DFT results

Q: What does r²SCAN give for Cr5C2Se (space group P1)?
A: The ρ_calc is 6.04 g cm⁻³, the signed distance to the hull of all other phases (positive above) is 128 meV per atom, the cohesive energy of the solid is 4.45 eV per atom and the density of states at the Fermi energy is 0.40 per eV per atom.